Calculated properties

Calculations on CuSb$_{4}$Y$_{2}$ (C2/m, No. 12) with r2SCAN+rVV10 yield a D$_{calc}$ of 7.00 g cm⁻³, a decomposition energy ΔE$_{d}$ (compound minus competing phases) of 21 meV per atom, a cohesive energy (E$_{coh}$) of 4.22 eV per atom and a total density of states (TDOS) at E$_{F}$ of 0.27 per eV per atom.